Computed values

formula & symmetry & method & remark & result \\
\hline
Pt15TcS16 & I-4, #82 & r²SCAN & - & total magnetization per formula unit 0.00 μB \\
Nd2O2Se & P-3m1 & r²SCAN+D3(BJ) & other calculations of this phase find no net moment & magnetic moment per formula unit 6.0 μB \\
KVMoO6 & Pnma, #62 & r²SCAN+rVV10 & - & net magnetic moment 0.00 μB per formula unit \\
half-Heusler TiNiSb & - & HSEsol & in its own antiferromagnetic order & magnetic moment 0.00 μB/formula unit \\